{"formula": "film of gallium (010) on yttrium fluoride (010) (β-YF3 structure)", "xc": "r2SCAN+rVV10 with HSE06 band edges", "Schottky barrier height for electrons [eV]": 4.04}
{"formula": "InGa2AlSe6", "sg": "C2/c", "xc": "r2SCAN+rVV10 shifted to the HSE06 gap", "computed absorption onset relative to the band gap [eV]": 0.17, "lowest photon energy with direct absorption coefficient α_dir ≥ 10 μm⁻¹ [eV]": 2.34, "coefficient of direct absorption for 589 nm light [per μm]": 7.1, "theoretical maximum power conversion efficiency of a 0.5 μm thick solar cell from direct absorption [%]": 27.6}
{"formula": "GaAlNP", "sg": "Pmc2_1", "xc": "BLYP+D3(BJ)", "remark": "doubtful: it includes the strain energy of another functional's geometry", "formation energy from the elements [eV/atom]": -0.80}
{"formula": "MgGa5", "sg": "P-62m", "xc": "r2SCAN", "gallium 4s occupation number per atom": 1.3, "occupied Ga 4s band center relative to the Fermi level [eV]": -5.32, "gallium 4p occupation number per atom": 2.0, "occupied Ga 4p band center relative to the Fermi level [eV]": -4.20}
{"formula": "CaBi4O9", "sg": "Cmc2_1", "xc": "HSE06", "computed smallest direct band-gap energy E_g,dir [eV]": 1.17, "computed band gap with SOC [eV]": 1.11}
{"formula": "Ti4Mn3Rh", "sg": "P4/mmm", "xc": "r2SCAN-L", "formation energy from the elements [eV/atom]": -0.42}
{"formula": "MoGa2", "sg": "P6_222", "case": "(11-20) facet", "xc": "r2SCAN", "E_surf [J/m2]": 1.43}
{"formula": "orthorhombic germanium selenide (100) deposited on cubic strontium oxide (100), coincidence cell 2", "xc": "r2SCAN+rVV10 with HSE06 band edges", "valence-band edge of the film above that of the substrate [eV]": 1.65, "conduction-band edge of the film above that of the substrate [eV]": -1.80}
{"formula": "Ba2Co(BO3)2", "sg": "C2/m", "xc": "r2SCAN+U", "shortest B–O bond length [angstrom]": 1.37, "shortest Co–O bond length [angstrom]": 2.00, "shortest Ba–O bond length [angstrom]": 2.73}
{"formula": "AcFeN2", "sg": "P4/nmm", "xc": "r2SCAN+rVV10", "computed E_gap [eV]": 0.00}
{"formula": "yttrium cyanamide", "sg": "C2/m", "case": "Li interstitial", "xc": "r2SCAN with HSE06 band edges", "(+1/0) CTL above the VBM [eV]": 3.35, "(+1/0) CTL below the CBM [eV]": 0.22}
{"formula": "ZnGaAlTe2Se2", "sg": "C2", "xc": "r2SCAN+rVV10", "energy above hull (E_hull) [meV atom⁻¹]": 49, "cohesive energy of the solid [eV/atom]": 3.36, "mass density [g/cm³]": 5.04, "ΔE_f with SOC [eV/atom]": -0.657}
{"formula": "Nb3Mn3Ge2Si", "sg": "P-62m", "xc": "r2SCAN", "formation energy from the elements [eV/atom]": -0.49}
{"formula": "CaFeP2O7", "sg": "P2_1/c", "xc": "r2SCAN+U", "computed smallest direct band-gap energy E_g,dir [eV]": 3.43}
{"formula": "Sr3Pd3Al8", "sg": "Immm", "xc": "r2SCAN", "ε′(633 nm)": -5.5, "imaginary part of the dielectric function at 633 nm": 19}
{"formula": "rutile vanadium(IV) oxide", "sg": "P4_2/mnm", "case": "+1.2% [110] uniaxial strain", "xc": "PBEsol", "computed E_gap [eV]": 0.00, "experiment": "unstrained VO2 (monoclinic, P21/c): optical gap = 0.62 eV (semiconducting phase, just below the 340 K transition, optical measurements)"}